Simulation summary

We ran r²SCAN+rVV10 on C13H12ClNO in No. 4 and found that its nearest neighbours (H–O) is 0.97 Å, its nearest neighbours (H–N) is 1.04 Å, its nearest neighbours (C–H) is 1.08 Å, its nearest neighbours (C–N) is 1.35 Å, its nearest neighbours (C–C) is 1.37 Å and its nearest neighbours (H–Cl) is 2.05 Å.
When Mg3ZnAl12 in P4/mmm is calculated with r²SCAN, the mean Bader basin volume (Mg) is 5.8 Å³, the mean Bader basin volume (Zn) is 17.3 Å³ and the mean Bader basin volume (Al) is 19.6 Å³.
We ran r²SCAN on Ti3CBi in Pm-3m (remark: the magnetic order is undecided) and found that its largest atomic moment is 0.51 μB, its magnetisation is 0.36 T, its size of the spin polarisation at Fermi level is 35 % and its lead of parallel spins over the best other order is 0.0 meV per magnetic atom.
When Cr1 Er1 H1 O5 in No. 14 is calculated with r²SCAN (remark: 4f levels left out), the energy above hull is 0.0 meV/atom and the density is 5.36 g/cm³.
We ran GGA-PBEsol on Cd2 Hg1 S4 Zn1 in No. 160 (+3% uniaxial strain along [1-100], other dimensions held) and found that its lowest optical phonon at the zone centre (negative if imaginary) is 27.77 cm⁻¹.
When O1 Sb1 Se1 in No. 5 (at 600 K) is calculated with r²SCAN+rVV10, the lattice thermal conductivity within one 100 nm grain (a) is 0.84 W/(m K), the lattice thermal conductivity within one 100 nm grain (b) is 1.4 W/(m K) and the lattice thermal conductivity within one 100 nm grain (c) is 0.56 W/(m K).
We ran r²SCAN+SOC on FeRhIrPt in Pmmm and found that its magnetic anisotropy constant is 5.18 MJ/m³ and its magnetic anisotropy energy is 1.8 meV per magnetic atom.
We ran r²SCAN on PtAg6 in R-3m and found that its volume is 17.0 Å³ per atom.
We ran r²SCAN on Cu1 F3 in No. 167 (at 300 K) and found that its cubic forces at classical thermal displacements percent of harmonic is 19, its four phonon percent of heat carrying phonons scattering is 6 and its tunnelling percent of conductivity is 3.
We ran r²SCAN on the (001) face of As2 I12 Mg3 in No. 10 and found that its surface energy is 0.03 J/m².
When Al3 C1 Zr5 in No. 193 is calculated with r²SCAN, the field gradient Vzz (Al) is 1.70 ×10²¹ V/m², the field gradient's asymmetry (Al) is 0.57, the quadrupole coupling size (Al) is 6.03 MHz, the highest NQR line (Al) is 1.71 MHz, the field gradient Vzz (C) is -0.35 ×10²¹ V/m² and the field gradient's asymmetry (C) is 0.00.
We ran rev-vdW-DF2 on S1 Sb2 Se2 in No. 160 and found that its lattice constant a is 4.011 Å, its lattice constant c is 28.11 Å, its density is 5.515 g/cm³ and its mean distance to the nearest neighbour is 2.803 Å.
When Cr1 K3 Sc2 Se6 in No. 12 is calculated with r²SCAN+rVV10, the volume is 24.9 Å³ per atom.
When the (112) face of C16H12MnN2O4 in No. 2 (terminated by H (out of CH), with O (out of OH2), N, a half-occupied layer of C, H, 2 H (out of OH2), C (out of CH) and C beneath, from the bulk band edges) is calculated with HSE, the surface ionization energy is 6.11 eV.
We ran rVV10 on Bi1 Cl1 Se1 in No. 11 and found that its bulk modulus is 25 GPa.
We ran r²SCAN on La1 Lu1 Mg3 Sc1 in No. 139 and found that its theoretical band gap is 0.00 eV.
When Sr2Ca in R-3m is calculated with r²SCAN, the resistivity times mean free path, ρλ (in the basal plane) is 18.97 10⁻¹⁶ Ω m² and the resistivity times mean free path, ρλ (along c) is 16.46 10⁻¹⁶ Ω m².
When Hg1 Pb3 Te4 in No. 123 is calculated with r²SCAN, the formation energy is -0.36 eV per atom.
We ran G0W0+BSE on Ba2YTaO6 in I4/m and found that its binding energy of the lowest direct exciton is 0.627 eV and its refractive index at 589 nm with excitons is 2.134.
We ran r²SCAN on Bi1 In6 Mg2 in No. 12 and found that its interband ε2 (3 eV) is 6.0 and its interband ε2 (5 eV) is 1.3.
When the point defect V_N× in N3 Ta1 Th1 in No. 62 is calculated with r²SCAN with the RPA's correction, the energy of a vacancy of N with the RPA's correction is 2.88 eV.
When Cr1 O8 Rb1 S2 in No. 147 is calculated with r²SCAN+U, the rms displacement at 298 K (O, c) is 0.121 Å and the rms displacement at 298 K (O, perpendicular to c) is 0.101 Å.
We ran SevenNet-l3i5 (machine-learned potential) on Ag1 Al1 Ga1 Ni1 in No. 99 and found that its elastic constant C11 is 152.5 GPa, its elastic constant C12 is 109.7 GPa, its elastic constant C13 is 99.13 GPa, its elastic constant C33 is 124.1 GPa and its elastic constant C44 is -12.29 GPa.
When Ca2 Hf1 O6 Sn1 in No. 14 is calculated with r²SCAN, the rms displacement at 298 K (Sn, a) is 0.053 Å, the rms displacement at 298 K (Sn, b) is 0.052 Å, the rms displacement at 298 K (Sn, c) is 0.052 Å, the rms displacement at 298 K (O, a) is 0.079 Å, the rms displacement at 298 K (O, b) is 0.080 Å and the rms displacement at 298 K (O, c) is 0.082 Å.